Computed values

According to r2SCAN+SOC, Mn4GeS8 (#166) has a total spin magnetisation (μ₀M_spin) of 0.66 T.
At the r2SCAN shifted to the HSE06 gap+SOC level, Sr2PoBr2 (P-3m1) shows a long-wavelength refractive index of 2.14, an electronic contribution to the dielectric constant of 4.57, a refractive index n (λ = 589 nm) of 2.29, a Δn (long-wavelength limit) of 0.059, a 589 nm birefringence of 0.102 and an optical absorption edge at 1 μm⁻¹ (direct transitions only) of 2.82 eV.
According to r2SCAN+D4, BaHBrCl (#6) ((001)-plane biaxial strain: -1%) has a lowest optical phonon frequency at Γ (imaginary shown as negative) of 48.10 1/cm, a mean electronic dielectric constant ε_∞ of 3.030 and a n_avg (long-wavelength limit, mean over directions) of 1.741.
According to r²SCAN, SrYAgSeS2 (#63) (remark: elastically unstable) has an elastic constant C11 of 121 GPa, an elastic constant C12 of 35.5 GPa, an elastic constant C13 of 24.5 GPa, an elastic constant C22 of 77.9 GPa, an elastic constant C23 of 22.0 GPa and an elastic constant C33 of 84.1 GPa.
At the r²SCAN level, a (010)-oriented surface of PtIn (#12) (outermost layer PtIn, subsurface PtIn) shows a direction-averaged surface stress (tensile positive) of 2.4 N/m.
At the r2SCAN+U level, CoCrO4H2 (P-3m1) shows a cobalt 3d occupation number per atom of 7.2, an occupied Co 3d band centre relative to the VBM of -2.59 eV, a chromium 3d occupation number per atom of 4.1, an occupied Cr 3d band centre relative to the VBM of -2.12 eV, an oxygen 2p occupation number per atom of 5.0 and an occupied O 2p band centre relative to the VBM of -4.04 eV.
According to r2SCAN shifted to the HSE06 gap, KIrZnH6 (#149) has a long-wavelength refractive index of 1.92, an electronic contribution to the dielectric constant of 3.69, a refractive index n (λ = 589 nm) of 1.97, a Δn (long-wavelength limit) of 0.166, a 589 nm birefringence of 0.190 and a constringence of 28.
At the HSE level, Sn on the Sb site (SnSb) in SbP5O14 (#62) shows a charge-state transition level (+/0) referenced to the VBM of 2.39 eV, a charge-state transition level (+/0) under the CBM of 3.93 eV, a charge-state transition level (0/-) referenced to the VBM of 2.66 eV and a charge-state transition level (0/-) under the CBM of 3.66 eV.